First-principles data

With TASK, we obtain for monoclinic TiHf2S5Se in Cm ([100] axis strained by +4.5%, remaining dimensions unchanged) a calculated smallest direct gap of 1.010 eV.